At the r2SCAN level, Ag<sub>2</sub>ZnGa<sub>2</sub> (space group Cmc2<sub>1</sub>, orthorhombic) shows a formation energy of 0.05 eV per atom. According to r2SCAN, LaAlSn<sub>2</sub> (space group P4/mmm, tetragonal) has a formation energy of -0.47 eV per atom. At the r2SCAN level, Hf3Ni2Cu (space group Cmmm) shows a formation energy of -0.29 eV per atom. According to r2SCAN, HfRhAg₃O₅ (space group Cc) has a formation energy of -1.43 eV per atom. At the r2SCAN+rVV10 level, ZrSnSeS<sub>3</sub> (space group Pmn2<sub>1</sub>, orthorhombic) shows a formation energy of -1.06 eV per atom. At the r2SCAN level, TiSn<sub>2</sub>S<sub>3</sub>Se<sub>3</sub> (space group R3, rhombohedral) (remark: doubtful: it includes the strain energy of another functional's geometry) shows a formation energy of -0.71 eV per atom. At the PBEsol level, Sc<sub>3</sub>B<sub>2</sub>N<sub>5</sub> (space group I-4m2, tetragonal) shows a formation energy of -1.04 eV per atom. According to MACE-MPA-0 (machine-learned potential), barium rhodate (space group P6<sub>3</sub>/mmc, hexagonal) has a formation energy of -1.76 eV per atom. In the lab, SiC (cubic, beta, F-43m) shows a formation enthalpy of -0.338 eV/atom (298.15 K). At the rev-vdW-DF2 level, silicon carbide (space group P6<sub>3</sub>/mmc, hexagonal) shows a formation energy of 0.26 eV per atom. At the r2SCAN level, Cs<sub>3</sub>SrAg<sub>2</sub>(SCN)<sub>7</sub> (space group I-42m, tetragonal) shows a formation energy of -0.35 eV per atom. According to PET-OMat-S (machine-learned potential), PbMn2Cl6 (space group P-31m) has a formation energy of -1.31 eV per atom. At the r2SCAN+rVV10 level, Ba2CaSnSe4 (space group P2/m) shows a formation energy of -1.84 eV per atom. At the rev-vdW-DF2 level, VAl (space group P2<sub>1</sub>/m, monoclinic) shows a formation energy of -0.23 eV per atom. At the MS1 level, bismuth indate (space group Pcca, orthorhombic) shows a formation energy of -1.35 eV per atom. According to r2SCAN+U+rVV10, BiMnF6 (space group P21/m) has a formation energy of -2.69 eV per atom. At the PBEsol level, MgCuP (space group P-62m, hexagonal) shows a formation energy of -0.46 eV per atom.